First-principles data

Al1 La1 Mn1 O4 (space group P4/nmm, no. 129) was studied in r2SCAN+U, where its total spin moment per formula unit equals 0.00 μB.

Co4PtRh3 (space group R3m) was studied in r2SCAN (remark: another spin order may be lower), where its magnetic moment equals 10.18 μB/formula unit.

Cl4 Cr1 I2 V1 (space group C2/m, no. 12) was studied in r2SCAN+rVV10 (remark: not the ground state), where its magnetic moment per formula unit equals 5.00 μB.

Within HSE06, Be1 Ge1 N2 (space group Cm, no. 8) is found to have a total magnetic moment of 0.00 μB/formula unit.

Within r2SCAN, Mn1 O4 Ru1 (space group C2/m, no. 12) (remark: another spin order may be lower) is found to have a net moment of 3.0 μB/formula unit.

Within HSE06+D3, palladium(II) chloride (space group P2/m, no. 10) is found to have a net magnetic moment of 0.00 μB per formula unit.

Within r2SCAN+rVV10, Se4 W1 Zr1 (space group P2/m, no. 10) is found to have a total spin moment per formula unit of 0.00 μB.

tungsten hexachloride (space group Cm, no. 8) was studied in r2SCAN+D4, where its net magnetic moment equals 0.00 μB per formula unit.

Within r2SCAN, Sr4HgCdSn2 (space group P4/mmm) is found to have a net magnetic moment of 0.00 μB per formula unit.

Li1 Mn1 Nb1 O4 (space group P4322, no. 95) was studied in PBE+U, where its total spin moment equals 0.00 μB/formula unit.

Within HSE06, Co1 Mn3 (space group P4/nmm, no. 129) (remark: doubtful: the cell isn't fully relaxed; another spin order may be lower) is found to have a total magnetic moment of 14.79 μB per formula unit.

Within r2SCAN+rVV10, Co1 K3 O4 (space group I-42m, no. 121) is found to have a magnetic moment per formula unit of 0.00 μB.

As1 Ce1 Rh1 (space group I41md, no. 109) was studied in r2SCAN, where its magnetic moment equals 0.05 μB/formula unit.

Within r2SCAN, Al1 Ce2 Cr1 O6 (space group Fm-3m, no. 225) is found to have a magnetic moment of 1.0 μB/formula unit.

Within HSE06, metaarsenic acid (space group P21/c, no. 14) is found to have a magnetic moment of 0.00 μB per formula unit.

Within OFR2, Co1 Ni4 Ru3 (space group P4/mmm, no. 123) (remark: another spin order may be lower) is found to have a total magnetic moment per formula unit of 2.84 μB.

Sb1 Te3 (space group Im-3m, no. 229) was studied in r2SCAN+rVV10, where its total spin moment equals 0.00 μB/formula unit.

Within r2SCAN+rVV10, Hg6 Mg5 Sr3 Te2 (space group R-3m, no. 166) is found to have a net magnetic moment of 0.00 μB per formula unit.

Within r2SCAN, Cl2 F4 Ir1 K1 (space group C2/c, no. 15) is found to have a total spin moment of 0.00 μB/formula unit.

Cs1 Cu3 S2 (space group P-3m1, no. 164) was studied in r2SCAN+rVV10, where its total magnetic moment equals 0.00 μB per formula unit.

Within r2SCAN, Ba1 Cu1 F1 Te1 (space group P4/nmm, no. 129) is found to have a total magnetic moment per formula unit of 0.00 μB.

C15b ZrNi5 was studied in LDA, where its total spin moment equals 0.00 μB/formula unit.

Eu3In2P4 (space group Pnnm) was studied in LAK, where its net magnetic moment equals 21.00 μB per formula unit.

Ag1 Br1 P4 (space group P-1, no. 2) was studied in r2SCAN, where its total spin moment equals 0.00 μB per formula unit.

Cs2 F6 Mo1 Tl1 (space group Fm-3m, no. 225) was studied in r2SCAN+U, where its net magnetic moment equals 3.0 μB per formula unit.

silver(II) oxide (space group C2/c, no. 15) was studied in PBEsol, where its magnetic moment equals 0.00 μB per formula unit.

Within HSE06, Heusler Cu2NiSn is found to have a net magnetic moment of 0.00 μB per formula unit.

K6 Mg1 Si8 (space group R-3c, no. 167) was studied in r2SCAN, where its magnetic moment per formula unit equals 0.00 μB.

Al1 Pd1 Sc1 Te5 (space group P-1, no. 2) was studied in r2SCAN+rVV10, where its net moment equals 0.00 μB/formula unit.

Within r2SCAN+U, BaLaCrTiO6 (space group F-43m) is found to have a magnetic moment per formula unit of 0.00 μB.

Ag2 Au6 Mn1 (space group C2/m, no. 12) was studied in PBEsol, where its net magnetic moment equals 4.24 μB per formula unit.

Within r2SCAN, Nb3 Re1 Ru2 (space group P-3m1, no. 164) is found to have a net magnetic moment of 0.00 μB per formula unit.